Calculated properties

intermetallic Ir2AgCu3Al2 (R3m), -2% biaxial strain in the (0001) plane by PBEsol -> average volume per atom 12.9 Å^3/atom
aluminum iridium vanadium oxide AlIr5V6O24 (Imm2) by HSE06 -> average volume per atom 12.1 Å^3/atom
MnNi5Sb (P4/mmm) by r2SCAN -> μ_Mn 3.60 Bohr magnetons, μ_Sb -0.04 Bohr magnetons
magnesium metaphosphate (MgP2O6) (C2/c), Vac(Mg) center, site 4c at 0.25 0.25 0 by r²SCAN with HSE06 band edges (remark: further charges may be stable) -> zero-phonon line energy E_ZPL for capture of an electron by the defect with charge -1 4.64 eV, Franck–Condon relaxation energy on electron trapping by the -1 charge state 1.47 eV, average phonon energy ⟨ħω⟩ for electron trapping at a defect of charge -1 110 meV, S (Huang–Rhys, lower bound) for e⁻ capture at q = -1 13.4, classical activation energy for non-radiative electron capture by a centre of charge -1 1.70 eV, luminescence band maximum for radiative capture of an electron by the defect with charge -1 3.17 eV
3C-SiC(110) with a ScPt3 overlayer by r²SCAN with HSE06 band edges (remark: this method failed its lab check) -> Schottky barrier height for electrons 0.51 eV, Schottky barrier height for holes 1.71 eV
sodium boride Na3B20 (Cmmm) by r2SCAN -> mean Na on-site force constant 38 N/m, mean B on-site force constant 342 N/m
lithium cadmium aluminum telluride LiCd2AlTe4 (I-4) by r²SCAN+rVV10 -> ratio of bulk modulus to shear modulus 2.61, longitudinal speed of sound 3.34 km/s, transverse speed of sound 1.68 km/s, Debye-averaged speed of sound 1.89 km/s, Debye temperature 178 K, κL,min 0.37 W/(m K)
intermetallic HfZn (Pm-3m) by r²SCAN+rVV10 -> average volume per atom 17.4 Å^3/atom
wurtzite indium mononitride, -1.6% uniaxial strain along [11-20] by mBJ -> calculated Eg^dir 0.777 eV; vs observed: unstrained InN (P63mc): band gap 0.69 eV
intermetallic YV2Al4 (I4/mmm) by PBEsol+DMFT -> largest lasting magnetic moment of any d shell in the paramagnetic regime 0.399 Bohr magnetons, maximum short-time (τ = 0) d-shell moment 1.986 Bohr magnetons, effective mass enhancement 1.335
CsRbOs2O8 (C2/m) by r²SCAN+rVV10 -> conduction-band density-of-states effective mass 5.0 mₑ, conduction-band effective DOS at 300 K 2.8e+20 per cm³, CB1–CB2 separation within the CBM spin channel 0.00 eV, energy separation to the opposite-spin conduction band minimum 0.33 eV, hole eff. mass 11 mₑ, density of states effective mass of holes 8.8 mₑ
Cu2NiO4 (C2/c) by r²SCAN+U (remark: without LO-TO splitting) -> top zone-centre optical mode 695 1/cm
CsMgPuSe3 (Cmcm) by r²SCAN+rVV10 -> average electron effective mass 15.00 mₑ
CuSr2O2Br2 (I4/mmm) by r²SCAN+rVV10 (remark: without LO-TO splitting) -> top zone-centre optical mode 498 1/cm
Ca2RbIO6 (Pnnm) by r2SCAN -> abs(CQ) for Ca 2.38 MHz, highest nuclear quadrupole resonance frequency of calcium 0.507 MHz, EFG Vzz (I) -2.02 ×10²¹ V/m², asymmetry parameter η of the I EFG tensor 0.23, abs(CQ) for I 33.5 MHz, highest nuclear quadrupole resonance frequency of iodine 9.95 MHz
MnBr2·4H2O (P21/c) by r²SCAN+U+rVV10 -> hole eff. mass (b direction) 25 mₑ
indium gallium selenide In3GaSe4 (R3m), +3% biaxial strain in the (0001) plane by rVV10 -> average volume per atom 30.4 Å^3/atom
thulium molybdenum carbide Tm2Mo2C3 (C2/m) by r2SCAN -> EFG Vzz (Mo) -9.53 ×10²¹ V/m², asymmetry parameter η of the Mo EFG tensor 0.21, abs(CQ) for Mo 5.07 MHz, highest nuclear quadrupole resonance frequency of molybdenum 1.51 MHz
F-43m ZnTe(110) on I-42d AgAlTe2(110) by r²SCAN+rVV10 with HSE06 band edges -> barrier height for holes going from the film to the substrate 0.0374 eV, barrier height for electrons going from the substrate to the film 0.109 eV
barium yttrium copper silicide BaYCu2Si2 (P-3m1), on the lattice of BaYCu2Ge2 by r2SCAN -> average distance from each atom to its closest neighbor 2.747 Å, avg. NN distance at the Si site (3 neighbors) 2.513 Å
intermetallic Ca3Pd2Ga2 (Pbcm) by PBEsol -> intrinsic resistivity at 300 K 62.0 μΩ·cm
YGaO2S (P4mm) by PBEsol (remark: without LO-TO splitting) -> top zone-centre optical mode 556 1/cm
potassium indium sulfide KIn5S8 (C2/m) by r2SCAN (remark: has imaginary modes) -> ε_inf 6.11, n 2.47, birefringence 0.109, sub-bandgap reflectance 0.180, electronic polarizability 50.5 Å³ per formula unit, max. polar LO freq. 368 1/cm
Cs2Ba4Zn5Sn29 (R3) by HSE06 -> calculated Eg (direct) 0.58 eV
intermetallic BaLaPd2Zn2 (P-3m1) by r2SCAN -> reflectivity at 450 nm 41 %, reflectivity at 550 nm 56 %, reflectivity at 633 nm 63 %, reflectivity at 650 nm 64 %
intermetallic LiLuPdSn (F-43m), on the lattice of LiLuNiSn by MACE-MPA-0 (machine-learned potential) -> lowest Γ-point phonon frequency excluding acoustic modes (imaginary reported as negative) 150.2 1/cm
intermetallic ZrPd3In2 (P4/mmm) by r2SCAN -> EFG Vzz (Zr) 3.07 ×10²¹ V/m², asymmetry parameter η of the Zr EFG tensor 0.00, abs(CQ) for Zr 13.1 MHz, highest nuclear quadrupole resonance frequency of zirconium 3.92 MHz, EFG Vzz (In) -9.13 ×10²¹ V/m², asymmetry parameter η of the In EFG tensor 0.00
potassium lanthanum telluride KLaTe2 (R-3m) by r²SCAN+rVV10 -> potassium phonon band centre 110 1/cm, lanthanum phonon band centre 100 1/cm, tellurium phonon band centre 88 1/cm
intermetallic ScMgGa2 (P4/mmm) by r2SCAN -> CIE L* 84, a* (CIELAB colour) -2, b* value 0.00, C*ab 2
Cu7TlSb8F48 (Fm-3m) by HSE06 -> calculated band gap Eg 1.11 eV
rubidium indium bromide RbIn3Br4 (Cmmm) by r²SCAN+rVV10 -> formation energy relative to the convex hull 72 meV per atom, atomisation energy per atom 2.83 eV per atom, mass per unit volume 4.27 g/cm³
AlN(10-10) with a TaAl3 overlayer by r2SCAN -> interfacial energy σ 2.05 J m-2